## ScNiB3 (space group No. 63)
r2SCAN results
unscreened Drude plasma energy: 2.95 eV
lowest principal unscreened plasma frequency: 2.51 eV
energy of the lowest plasmon mode: 21.57 eV
solar absorptance of an opaque sample: 46 %
VLT (10 nm film): 25 %
spectral extent of optical hyperbolicity: 0.00 eV

## CoNiPd (space group C2/m)
r2SCAN results
logarithmic derivative of the magnetic moment with respect to volume: 0.38
modulus of hydrostatic compression: 200 GPa

## KCeAgS3 (space group Cmcm)
r²SCAN+rVV10 results
elastic constant C44: 9.0 GPa
elastic constant C55: 28.7 GPa
elastic constant C66: 18.6 GPa

## Ca3MnO4 (space group No. 12)
HSE06 results
computed E_gap: 4.4 eV

## LaRu2Zn3 (space group No. 191)
r2SCAN results
real relative permittivity (n² − k²) at 633 nm: -13
dielectric loss factor ε″ at 633 nm wavelength: 20

## Ge5Te4Se (space group C2/m)
r²SCAN + SOC results
remark: The undoped crystal's own electrons and holes change the coefficient by 10 μV/K or more up to 10¹⁸ per cm³ at 300 K, up to 10¹⁹ at 600 K and up to 10²⁰ at 900 K, and the second set's often at heavier doping and lower temperature too. Those values hang on the gap, and on giving electrons and holes the same relaxation time. r2SCAN usually makes a gap too narrow. HSE06 gives these bands a gap of 0.28 eV
σ/τ (no doping, third principal direction, T = 300 K): 0.57 ×10¹⁸ per Ω m s
σ/τ (no doping, third principal direction, T = 600 K): 3.8 ×10¹⁸ per Ω m s
σ/τ (no doping, third principal direction, T = 900 K): 10 ×10¹⁸ per Ω m s

## NaRaBS3 (space group No. 12)
r2SCAN results
atomic volume: 24 Å³ per atom

## Sm3CuGeS7 (space group P63)
r2SCAN results
nearest-neighbour bond length d(Ge–S): 2.18 Å
nearest-neighbour bond length d(Cu–S): 2.24 Å
nearest-neighbour bond length d(Sm–S): 2.80 Å

## Rb2LiGdCl6 (space group No. 225)
r²SCAN+rVV10 results
Nv at room temperature: 5.4e+20 per cm³
ΔE to next VB (same spin): 0.00 eV
ΔE to VB top of opposite spin: 0.00 eV

## PtTeSe on Sb2Te3
r²SCAN+rVV10 results
binding energy Eb: 16.32 meV Å⁻²
interlayer distance: 3.372 Å
interface dipole: 0.222 eV

## C8H11N3O6S (space group No. 2)
r²SCAN+rVV10 results
hull distance: 138 meV/atom
crystal binding energy relative to isolated atoms: 4.76 eV/atom
density: 1.67 g/cc

## Ag2MnCl6 (space group No. 148)
r²SCAN+U+rVV10 results
hull distance: 47 meV/atom
density: 4.11 g/cc

## NaInSnBr4 (space group No. 11)
r²SCAN+rVV10 results
absolute value of eQV_zz/h at the indium nucleus: 190 MHz
highest nuclear quadrupole resonance frequency of indium: 30.8 MHz
electric field gradient Vzz at Sn: -11.9 ×10²¹ V/m²
ηQ(Sn): 0.19

## SrHfV2O8 (space group C2/m), holes
HSE06 + SOC results
maximum S²σ/τ at room temperature: 9.2 ×10¹⁰ W/(m K² s)
maximum S²σ/τ at 600 K: 24 ×10¹⁰ W/(m K² s)
maximum S²σ/τ at 900 K: 31 ×10¹⁰ W/(m K² s)

## Ba2FeN2 (space group C2/m)
r²SCAN shifted to the HSE06 gap results
static refractive index n(0): 2.87
optical permittivity ε_opt: 8.23
refractive index at 589 nm: 3.09
long-wavelength Δn: 0.581
589 nm birefringence: 0.375
direct absorption onset at α = 1 μm⁻¹: 1.48 eV

## BaSn2Ge2 (space group No. 139)
r2SCAN results
electric field gradient Vzz at Ba: -2.40 ×10²¹ V/m²
ηQ(Ba): 0.00
absolute value of eQV_zz/h at the barium nucleus: 13.7 MHz
highest nuclear quadrupole resonance frequency of barium: 6.86 MHz
electric field gradient Vzz at Sn: -11.5 ×10²¹ V/m²
ηQ(Sn): 0.00

## CsZnAs (space group No. 129)
r2SCAN results
E_f: -0.5 eV/atom

## MgAs2 (space group No. 98), Co_As center
the study of a defect (r²SCAN, against HSE06's band edges) results
defect formation enthalpy at mid-gap EF under the growth conditions most favourable to the defect: 3.10 eV

## YN (space group No. 194)
r²SCAN + SOC results
intrinsic electrical conductivity in the a direction divided by the relaxation time at 600 K: 5.6e-05 ×10¹⁸ per Ω m s
intrinsic electrical conductivity in the a direction divided by the relaxation time at 900 K: 0.0039 ×10¹⁸ per Ω m s
intrinsic σ/τ along c at 600 K: 0.00021 ×10¹⁸ per Ω m s
intrinsic σ/τ along c at 900 K: 0.014 ×10¹⁸ per Ω m s

## TaMo2B2 (space group No. 127), Al_B center, 1 of 12 replaced
SG4 results
ΔE_sub: 2.1 eV

## Si/Si0.875Sn0.125 on Si(001)
HSE06 + SOC results
computed band gap of Si: 1.12 eV
computed band gap of Si0.875Sn0.125: 0.600 eV

## NaNpGeO5 (space group No. 15)
r²SCAN shifted to the HSE06 gap results
b-axis refractive index at 589 nm: 1.86
n(589 nm) nearly ⊥ bc: 1.87
n (λ = 589 nm, E at 4° to c): 1.95

## YNi4Ga8 (space group No. 139)
r2SCAN results
real relative permittivity (n² − k²) at 633 nm: 1.7
dielectric loss factor ε″ at 633 nm wavelength: 19

## Ba8IrIn2 (space group No. 12)
r2SCAN results
ηQ(In): 0.72